| compound | space group | functional | remark | result |
|---|---|---|---|---|
| La2Pd3As | Fmmm | DFT-r2SCAN | - | E_hull 126 meV per atom; E_coh per atom 4.87 eV/atom; density of states at the Fermi level 0.32 per eV per atom; band-structure Sommerfeld coefficient γ_band 4.50 mJ/(mol K²); theoretical density 8.22 g cm⁻³ |
| monoclinic Mg3Ag6Ga | #11 | DFT-r2SCAN | - | E_hull 17 meV per atom; E_coh per atom 2.65 eV/atom; density of states at the Fermi level 0.26 per eV per atom; band-structure Sommerfeld coefficient γ_band 6.2 mJ/(mol K²); theoretical density 7.48 g cm⁻³ |
| tetragonal HfFe2Pd9 | #123 | DFT-r2SCAN | - | E_hull 11 meV per atom; E_coh per atom 4.78 eV/atom; density of states at the Fermi level 0.39 per eV per atom; band-structure Sommerfeld coefficient γ_band 10.9 mJ/(mol K²); theoretical density 11.59 g cm⁻³; formation energy per atom including spin-orbit coupling -0.391 eV/atom |
| glassy arsenic-phosphorus-tellurium-selenium (18 at.% As, 9 at.% P, 21 at.% Te and 52 at.% Se) | - | r2SCAN+rVV10 | a learned potential made the glass | vibrational entropy at 300 K 5.18 k_B per atom; ZPE 26.0 meV per atom |
| orthorhombic NaHoGeO4 | #62 | r2SCAN, quasi-harmonic to first order, at constant pressure, with the electrons' part, if any | - | CP (r²SCAN, T = 300 K) 137.2 J/(mol K) |
| orthorhombic PdSn3 | #64 | DFT-r2SCAN | - | E_hull 50 meV per atom; E_coh per atom 3.67 eV/atom; density of states at the Fermi level 0.38 per eV per atom; band-structure Sommerfeld coefficient γ_band 3.60 mJ/(mol K²); theoretical density 8.36 g cm⁻³; formation energy per atom including spin-orbit coupling -0.197 eV/atom |
| orthorhombic Li2Cu3Ni3 | #69 | PBEsol+DMFT | - | γel 20.944 mJ/(mol K²) |
| orthorhombic YFe2Si2 | #69 | PBEsol+DMFT | - | γel 14.285 mJ/(mol K²) |